r2SCAN+rVV10 gives Y5CTe5 (C2/m) an average Bader charge of Y of 1.78 e, an average Bader charge of C of -2.33 e and an average Bader charge of Te of -1.32 e.
DFT (r2SCAN) predicts that rhombohedral ZnAl<sub>2</sub>SnO<sub>6</sub> (R3, #146) (100% unlike-species pairs, R3 ordering) has an average volume per atom of 9.7 Å^3/atom.
DFT (r2SCAN) gives monoclinic ScPd<sub>2</sub>Al<sub>2</sub> (C2/m, #12) a mean Sc Bader volume of 11.1 Å^3, a mean Pd Bader volume of 25.7 Å^3 and a mean Al Bader volume of 10.7 Å^3.
r2SCAN+rVV10 with HSE06 band edges predicts that a Li atom occupying a Mg lattice site (Li<sub>Mg</sub>) in orthorhombic MgHg<sub>2</sub>S<sub>3</sub> (Imm2, #44) (optimal growth conditions for forming the defect) has a formation energy (charge +1, Fermi level at VBM) of 0.41 eV and a formation energy (charge -1, Fermi level at VBM) of 1.07 eV.